Computed values

SrCuAu4Ga2 in R-3m was studied in r2SCAN meta-GGA, where its N(EF) with SOC equals 0.35 per eV per atom. FePt5Ga2 in Cmmm was studied in r2SCAN meta-GGA, where its N(EF) with SOC equals 0.30 per eV per atom. La3Ta2As2N4 in I4/mmm was studied in r2SCAN meta-GGA, where its N(EF) with SOC equals 0.14 per eV per atom. Within r2SCAN+rVV10, In2USe3 in C2/m is found to have a N(EF) with SOC of 0.19 per eV per atom. Within r2SCAN meta-GGA, PdPtGe in P-62m is found to have a N(EF) with SOC of 0.19 per eV per atom. LaRhAuGe2 in P4/nmm was studied in r2SCAN meta-GGA, where its N(EF) with SOC equals 0.45 per eV per atom. Rh3In2Sn2 in R-3m was studied in r2SCAN meta-GGA, where its N(EF) with SOC equals 0.25 per eV per atom. Pd4Pt5Zn4 in I4/m was studied in r2SCAN meta-GGA, where its N(EF) with SOC equals 0.49 per eV per atom. MoSn2 in I4/mcm was studied in r2SCAN meta-GGA, where its N(EF) with SOC equals 0.40 per eV per atom. HfVAu4 in P4/mmm was studied in r2SCAN meta-GGA, where its N(EF) with SOC equals 0.35 per eV per atom. Pd6AlSn2 in P-62m was studied in r2SCAN meta-GGA, where its N(EF) with SOC equals 0.33 per eV per atom. Ba2PdAg3Sb4 in P-4m2 was studied in r2SCAN+rVV10, where its N(EF) with SOC equals 0.43 per eV per atom. Within r2SCAN meta-GGA, Ta2C in P-31m is found to have a N(EF) with SOC of 0.28 per eV per atom and a spin-orbit-corrected cohesive energy E_coh of 8.20 eV atom⁻¹. In the lab, Ta2C (hexagonal) shows a cohesive energy of 8.58 eV per atom (atomization energy from thermochemical data at 298 K). AcScPd2Ga2 in P-3m1 was studied in r2SCAN meta-GGA, where its N(EF) with SOC equals 0.65 per eV per atom. MnIr2Al3 in P4/mmm was studied in r2SCAN meta-GGA, where its N(EF) with SOC equals 0.24 per eV per atom and its spin-orbit-corrected cohesive energy E_coh equals 5.23 eV atom⁻¹. Within r2SCAN+rVV10, ZnSnBiSb in R3m is found to have a N(EF) with SOC of 0.18 per eV per atom.